Compound	Space group	Theory	Result
tetragonal PtS	-	r²SCAN+D3	conventional cell volume 73.64 Å³; number of atoms in the cell 4
BaSe2	No. 12	r²SCAN	cell volume (Z = 2) 192.6 Å³
Mn2RhB2	No. 65	PET-OMat-S (machine-learned potential)	volume of the unit cell 97.72 Å³; number of formula units Z 2; volume per atom 9.772 Å³
Te	No. 12	PBE	unit cell volume (6 atoms) 197.8 Å³; volume per atom 32.97 Å³
Co2CuAl	No. 123	MACE-MPA-0 (machine-learned potential)	cell volume V 46.07 Å³; number of atoms in the cell 4; volume per atom 11.52 Å³
LaAsTe	P4/nmm	PBEsol	conventional cell volume 163.3 Å³; number of formula units Z 2
Li3CuGaAl3Ge8N16	No. 1	r²SCAN	conventional cell volume 347.5 Å³; number of atoms in the cell 32
KTaSe3	No. 33	r²SCAN	cell volume (Z = 4) 569.8 Å³; volume per atom 28.49 Å³